[r2SCAN] antiperovskite Sc3InN, (100) face: adsorption energy of whole N2 in r2SCAN = -3.89 eV